Calculated properties

* NaAgMgI4 (space group Imma): r2SCAN+rVV10 main component Vzz of the EFG tensor at Mg -0.81 ×10²¹ V/m², electric field gradient asymmetry η at the magnesium nucleus 0.22, Mg NQCC (absolute value) 3.91 MHz, highest Mg NQR frequency 1.16 MHz
* In3GaP4 (space group P-43m): DFT (r2SCAN) ΔEf -0.40 eV per atom
* Ca2TiO4 (space group Pnma), vanadium-on-titanium substitution: hybrid DFT (HSE06) transition level ε(+1/0) measured from the VBM 3.40 eV, transition level ε(+1/0) measured down from the CBM 2.43 eV, transition level ε(0/-1) measured from the VBM 4.62 eV, transition level ε(0/-1) measured down from the CBM 1.22 eV
* TaRh2Pt4 (space group C2/m): DFT (r2SCAN) Ta 5d PDOS at EF (states/eV/Ta atom) 0.42, Rh 4d PDOS at EF (states/eV/Rh atom) 1.07, Pt 5d PDOS at EF (states/eV/Pt atom) 0.81
* Sc5Ir4Zn (space group P4/mmm): DFT (r2SCAN) reflectivity at 450 nm 36 %, reflectivity at 550 nm 52 %, reflectivity at 633 nm 62 %, reflectivity at 650 nm 64 %
* V2Co3Rh3 (space group Pmmm): DFT (r2SCAN) bandwidth of hyperbolic dispersion 0.00 eV, mean imaginary part of the interband dielectric function from 800 to 2500 nm 52
* C2/c GdNbO4(010)/Pmc2_1 InGaN2(010) [wurtzite (10-10)] interface: r2SCAN+rVV10 with HSE06 band edges (remark: 4f levels left out) valence band offset ΔEv (positive if lower in the substrate) -2.33 eV, conduction band offset ΔEc (positive if lower in the substrate) 1.26 eV
* BaZrWO6 (space group P312): LDA+U mean atomic volume 15.2 Å3/atom
* P-6m2 WN(0001) on Fm-3m CoSi2(111): r2SCAN+rVV10 work of separation per unit area 4.92 J/m^2, minimum atom–atom distance between film and substrate 2.43 Å, work function difference (film minus the substrate) 0.07 eV
* SrAg2GaGe (space group Imm2): DFT (r2SCAN) D(EF) 0.37 per eV per atom
* KZnScF6 (space group Imma): r2SCAN shifted to the HSE06 gap static refractive index n(0) 1.41, electronic dielectric constant 1.98, refractive index at 589 nm 1.41, birefringence in the long-wavelength limit 0.021, birefringence (λ = 589 nm) 0.022, Abbe's number 81
* SnSiSe4 (space group P-42c): r2SCAN+SOC (remark: The undoped crystal's own electrons and holes change the coefficient by 10 μV/K or more up to 10¹⁸ per cm³ at 600 K and up to 10¹⁹ at 900 K, and the second set's often at heavier doping and lower temperature too. Those values, of which some even have their sign reversed, hang on the gap, and on giving electrons and holes the same relaxation time. r2SCAN usually makes a gap too narrow. HSE06 gives these bands a gap of 1.22 eV) intrinsic thermopower at 600 K with a scattering rate proportional to the density of states -536 μV K⁻¹, intrinsic thermopower at 900 K with a scattering rate proportional to the density of states -341 μV K⁻¹
* CaMg2Au4Al (space group R-3m): DFT (r2SCAN) N(EF) including spin-orbit coupling 0.34 per eV per atom
* Al8Si (space group I4/mmm), (301)-oriented surface, terminated by Al8Si over Al8Si: DFT (r2SCAN) surface energy 0.89 J/m^2
* YSnSe (space group P4/nmm): r2SCAN+rVV10 elastic tensor component C11 134 GPa, elastic tensor component C12 64.2 GPa, elastic tensor component C13 33.2 GPa, elastic tensor component C33 133 GPa, elastic tensor component C44 27.2 GPa, elastic tensor component C66 76.1 GPa
* LiYS2 (space group I4_1/amd): mBEEF ΔEf -2.09 eV per atom
* CuNiSbS4 (space group Imma): hybrid DFT (HSE06) calculated band gap 0.67 eV
* TiIrCoAl (space group F-43m), at 8 GPa: PBEsol+DMFT largest persistent d-electron local moment in the paramagnet 0.640 μB, largest unscreened (instantaneous) d-shell local moment 1.545 μB, quasiparticle mass enhancement factor m*/mb 2.030
* FeSn(BO3)2 (space group P-1): r2SCAN+U elastic tensor component C11 347 GPa, elastic tensor component C12 125 GPa, elastic tensor component C13 99.0 GPa, elastic tensor component C22 332 GPa, elastic tensor component C23 101 GPa, elastic tensor component C33 197 GPa
* BaFe2(P2O7)2 (space group C2/c): r2SCAN+U ΔEf -2.49 eV per atom
* Y2ZrRu (space group Imm2): DFT (r2SCAN) minimum zirconium–ruthenium bond distance d_min 2.59 Å, minimum yttrium–ruthenium bond distance d_min 2.89 Å
* Cs2NaAs3O9 (space group P6_3/m): DD-r2SCANH with spin-orbit coupling DD-r2SCANH minimum direct gap minus fundamental gap 0.12 eV
* In3AsSe2S (space group Pmn2_1): r2SCAN+rVV10 shifted to the HSE06 gap refractive index along the a axis at 589 nm 2.82, refractive index nb at 589 nm 3.07, refractive index nc at 589 nm 3.09
* melt-quenched amorphous silicon-nitrogen-oxygen (36.4 at.% Si, 18.2 at.% N and 45.5 at.% O), Os_Si, mean over sites: DFT (r2SCAN) (remark: the same calculation in HSE06 failed its lab check in oxides; a learned potential made the glass) transition level ε(+2/+1) measured from the VBM -0.77 eV, transition level ε(+1/0) measured from the VBM 1.03 eV, transition level ε(0/-1) measured from the VBM 2.36 eV, transition level ε(-1/-2) measured from the VBM 3.49 eV
* In2TiO5 (space group Pnma), interstitial O, in the growth that favours it most: r2SCAN with HSE06 band edges formation energy at the VBM for charge state +2 0.49 eV, formation energy at the VBM for charge state +1 1.12 eV, formation energy at the VBM for charge state 0 2.58 eV, formation energy at the VBM for charge state -1 5.40 eV, formation energy at the VBM for charge state -2 7.24 eV
* magnesium chloride diammoniate (space group Imma): hybrid DFT (HSE06) calculated minimum direct energy gap 6.41 eV, calculated E_gap with SO coupling 6.40 eV
* zinc-blende ZnS (space group F-43m), Cl_S–Na_Zn: hybrid DFT (HSE06) Eb ((Cl_S–Na_Zn)^0 formed from Cl_S^+1 + Na_Zn^-1, positive if bound) 0.92 eV
* ScNb2B6 (space group P6/mmm): DFT (LDA) mean atomic volume 9.0 Å3/atom
* PbS3 (space group P2_1/m): r2SCAN+SOC (remark: The undoped crystal's own electrons and holes change the coefficient by 10 μV/K or more up to 10¹⁸ per cm³ at 600 K and up to 10¹⁹ at 900 K, and the second set's often at heavier doping and lower temperature too. Those values hang on the gap, and on giving electrons and holes the same relaxation time. r2SCAN usually makes a gap too narrow. HSE06 gives these bands a gap of 0.60 eV) intrinsic σ/τ at 300 K 0.0012 ×10¹⁸ per Ω m s, intrinsic σ/τ at 600 K 0.11 ×10¹⁸ per Ω m s, intrinsic σ/τ at 900 K 0.66 ×10¹⁸ per Ω m s
* LaScSi3 (space group Cmcm): r2SCAN+rVV10 modulus of rigidity 56 GPa, E-modulus 141 GPa
* Be(NO3)F (space group I212121): r2SCAN+rVV10 calculated density 1.64 g cm⁻³, energy relative to competing phases 14 meV atom⁻¹, atomisation energy per atom 4.52 eV per atom
* Mg6Ga5Sn (space group Immm): DFT (r2SCAN) elastic tensor component C11 83.8 GPa, elastic tensor component C12 38.4 GPa, elastic tensor component C13 31.5 GPa, elastic tensor component C22 100 GPa, elastic tensor component C23 36.3 GPa, elastic tensor component C33 85.8 GPa